Calculated properties

## K3Ag3As2 in R-3m
r2SCAN+rVV10 results
bulk modulus B: 29 GPa

## TiVO3 in R3c
DFT (r2SCAN) results
bulk modulus B: 213 GPa

## AgPt2Se4 in Fd-3m
DFT (r2SCAN) results
bulk modulus B: 82 GPa

## G-type Pr2Si2O7
DFT (r2SCAN) results
bulk modulus B: 92 GPa